DFT results

- CsB7O10(OH)2 (space group C2/c, #15): DFT (r2SCAN) bulk modulus 36 GPa
- InIBr (space group C2, #5): r2SCAN+rVV10 m_e* 2.60 m0